{"compound": "monoclinic Na₂C₂O₄N₈·3H₂O", "space_group": "#5", "method": "r²SCAN", "lattice vibrational entropy at 50 K [J/(mol K)]": 40, "lattice vibrational entropy at 100 K [J/(mol K)]": 120, "lattice vibrational entropy at 200 K [J/(mol K)]": 262, "lattice vibrational entropy at 298 K [J/(mol K)]": 382, "lattice vibrational entropy at 600 K [J/(mol K)]": 660, "lattice vibrational entropy at 1000 K [J/(mol K)]": 912}
{"compound": "rhombohedral Hf₆NS", "space_group": "#148", "method": "r²SCAN", "formation energy relative to the convex hull [meV/atom]": 79, "cohesion energy [eV per atom]": 6.63, "density of states at the Fermi energy [per eV per atom]": 0.37, "unenhanced Sommerfeld coefficient γ [mJ/(mol K²)]": 6.96, "mass density [g/cm^3]": 12.18, "energy of formation including the spin-orbit interaction [eV per atom]": -0.890}
{"compound": "monoclinic Pt-Zn-Ga compound Pt₆Zn₃Ga", "space_group": "#11", "method": "r²SCAN", "formation energy relative to the convex hull [meV/atom]": 45, "cohesion energy [eV per atom]": 4.67, "density of states at the Fermi energy [per eV per atom]": 0.35, "unenhanced Sommerfeld coefficient γ [mJ/(mol K²)]": 8.3, "mass density [g/cm^3]": 16.35, "energy of formation including the spin-orbit interaction [eV per atom]": -0.499}
{"compound": "trigonal zirconium niobium tin carbide ZrNbSnC", "space_group": "#164", "method": "r²SCAN", "formation energy relative to the convex hull [meV/atom]": 4, "cohesion energy [eV per atom]": 6.43, "density of states at the Fermi energy [per eV per atom]": 0.35, "unenhanced Sommerfeld coefficient γ [mJ/(mol K²)]": 3.32, "mass density [g/cm^3]": 7.71, "energy of formation including the spin-orbit interaction [eV per atom]": -0.680}
{"compound": "tetragonal yttrium manganese cobalt silicide YMnCoSi₂", "space_group": "#119", "method": "r²SCAN", "formation energy relative to the convex hull [meV/atom]": 22, "cohesion energy [eV per atom]": 4.96, "density of states at the Fermi energy [per eV per atom]": 0.52, "unenhanced Sommerfeld coefficient γ [mJ/(mol K²)]": 6.15, "mass density [g/cm^3]": 5.59}
{"compound": "monoclinic Hg₂BF₄", "space_group": "#8", "method": "r2SCAN+rVV10", "formation energy relative to the convex hull [meV/atom]": 24, "cohesion energy [eV per atom]": 3.79, "density of states at the Fermi energy [per eV per atom]": 0.06, "unenhanced Sommerfeld coefficient γ [mJ/(mol K²)]": 0.98, "mass density [g/cm^3]": 6.35, "energy of formation including the spin-orbit interaction [eV per atom]": -2.152}
{"compound": "hexagonal La-Au compound LaAu₃", "space_group": "#194", "method": "r²SCAN", "formation energy relative to the convex hull [meV/atom]": 36, "cohesion energy [eV per atom]": 4.29, "density of states at the Fermi energy [per eV per atom]": 0.36, "unenhanced Sommerfeld coefficient γ [mJ/(mol K²)]": 3.40, "mass density [g/cm^3]": 13.35, "energy of formation including the spin-orbit interaction [eV per atom]": -0.727}
{"compound": "orthorhombic scandium niobium boride ScNbB₂", "space_group": "#38", "method": "PBEsol+DMFT", "Sommerfeld coefficient γ [mJ/(mol K²)]": 6.164}